Simulation summary

Ni2PtSb [No. 123]
functional: r2SCAN
mean Bader charge (Ni): 0.11 e
mean Bader charge (Pt): -0.78 e
mean Bader charge (Sb): 0.57 e

hexagonal MoS2(0001) covered by CuAu-I-type MnPt(101)
functional: r2SCAN+rVV10 with HSE06 band edges
remark: this method failed a lab check: a barrier's change between two metals on one substrate
electron barrier: 0.63 eV
hole barrier: 0.82 eV

C14H4N4O2S2 [No. 14]
functional: r2SCAN+rVV10
energy above hull: 292 meV/atom
cohesive energy: 5.68 eV/atom
density: 1.88 g/cm³

ZnIn2S4 [P63mc]
functional: r2SCAN+rVV10 and r2SCAN
remark: signs depend on the cell's orientation
piezoelectric strain coefficient (d15): -6.7 pC/N
piezoelectric strain coefficient (d31): 1.1 pC/N
piezoelectric strain coefficient (d33): -18.0 pC/N

Sm(SeO3)Cl [No. 62], O self-interstitial (O_i)
functional: r2SCAN with HSE06 band edges
remark: further charges may be stable
zero phonon line (electron capture at charge -1): 3.04 eV
relaxation energy (electron capture at charge -1): 2.15 eV
mean phonon energy (electron capture at charge -1): 31 meV
lower bound on the Huang Rhys factor (electron capture at charge -1): 69.1
classical barrier to nonradiative capture (electron capture at charge -1): 0.09 eV
emission peak if radiative (electron capture at charge -1): 0.89 eV

α-rhombohedral B
functional: r2SCAN + SOC
undoped conductivity over relaxation time (900 K): 0.00075 ×10¹⁸ per Ω m s

Ba8Sr2Au [No. 12]
functional: r2SCAN
mean Bader basin volume (Ba): 58.6 Å³
mean Bader basin volume (Sr): 70.2 Å³
mean Bader basin volume (Au): 49.2 Å³

MgCd2Zn3Te6 [No. 8]
functional: HSE06
theoretical smallest direct gap: 1.868 eV

SrAlRuO6 [No. 149]
functional: r2SCAN
electron density of states mass: 4.6 m_e
effective density of conduction states at 300 K: 2.4e+20 per cm³
distance to the next conduction band of its spin: 0.33 eV
hole mass: 2.5 m_e
hole density of states mass: 3.7 m_e
effective density of valence states at 300 K: 1.8e+20 per cm³

LaIrPO [P4/nmm]
functional: r2SCAN
states at the Fermi level per eV per atom of its element (La 5d): 0.16
states at the Fermi level per eV per atom of its element (La 4f): 0.065
states at the Fermi level per eV per atom of its element (Ir 5d): 0.31
states at the Fermi level per eV per atom of its element (P 3p): 0.31
states at the Fermi level per eV per atom of its element (O 2p): 0.030

In2S3 [No. 141], In-site Sn (SnIn), site 8c at 0 0 0, in the growth that favours it most
functional: r2SCAN with HSE06 band edges
remark: further charges may be stable
formation energy with Fermi level at valence band top (charge +1): -1.28 eV
formation energy with Fermi level at valence band top (charge -1): 2.76 eV

Zn2SnSiAs4 [I-42m], (110) surface, ending in As over 2 Zn and, on the other side, ending in SnSiAs2 over As
functional: r2SCAN
mean surface energy: 0.81 J/m²
mean tensile surface stress averaged over directions: 0.7 N/m

BiSb2Se4 [Cmcm]
functional: r2SCAN+rVV10
permittivity at 633 nm (ε1): 6.9
permittivity at 633 nm (ε2): 28

RbTiTe2 [No. 166], double counting: fixed, bands: pbesol, kelvin: 600
functional: PBEsol+DMFT at 600 K with a fixed double counting, paramagnetic
paramagnet's gap by DMFT: 0.0 eV
mass enhancement by DMFT: 1.92
electronic heat capacity coefficient γ by DMFT, per formula unit: 29.0 mJ/(mol K²)
paramagnet's largest lasting local moment along one axis by DMFT: 0.79 μB
largest instantaneous local moment along one axis by DMFT: 1.66 μB

NaCdAcBr6 [No. 163]
functional: r2SCAN+rVV10
energy above hull: 91 meV/atom
cohesive energy: 3.41 eV/atom
density: 4.68 g/cm³
formation energy with spin-orbit coupling: -1.718 eV/atom

Sr6SnSiO2 [No. 225]
functional: MACE-MPA-0 (machine-learned potential)
remark: doubtful: the cell and its end members may not have kept one structure
energy of mixing from Sr3SnO and Sr3SiO in the Pm-3m structure: 2.888 meV/atom

Y2RhSi2 [No. 12]
functional: r2SCAN
remark: without LO-TO splitting
top optical phonon: 348 cm-1

(10-11) MgZn2-type SmOs2 surface, top layer half a layer of Os, then SmOs
functional: r2SCAN
work function: 3.15 eV

Ca(OH)I·4H2O [No. 2]
functional: r2SCAN+rVV10 shifted to the HSE06 gap
onset of direct absorption at 1 per μm: 4.52 eV
theoretical onset above band gap: 0.11 eV
onset of direct absorption at 10 per μm: 5.82 eV
direct absorption at 589 nm: 0.00 per μm
efficiency of an ideal solar cell 0.5 μm thick by direct absorption: 0.0 %

Fe8Co [No. 139]
functional: r2SCAN
colour CIELAB (L*): 78
colour CIELAB (a*): 0.00
colour CIELAB (b*): 2
colour CIELAB (C*): 2

BaSr8Ca4 [I4/m]
functional: r2SCAN
nearest neighbours (Ca–Ca): 3.95 Å
nearest neighbours (Sr–Ca): 4.03 Å
nearest neighbours (Sr–Sr): 4.07 Å
nearest neighbours (Ba–Sr): 4.15 Å

Sr2PN3 [No. 64]
functional: r2SCAN
nearest neighbours (P–N): 1.62 Å
nearest neighbours (Sr–N): 2.59 Å

film of cubic ZrC(100) on cubic MnSe(100)
functional: r2SCAN+rVV10
shortest distance across: 2.11 Å
interface dipole: -0.38 eV

Sc4MgNi [No. 216]
functional: r2SCAN
nearest neighbours (Sc–Ni): 2.61 Å
nearest neighbours (Mg–Mg): 2.93 Å
nearest neighbours (Sc–Mg): 3.05 Å